DFT results

Ni<sub>2</sub>NdP<sub>2</sub> (space group I4/mmm) by r2SCAN => ρλ figure of merit along the worst transport axis 16.3 ×10⁻¹⁶ Ω m²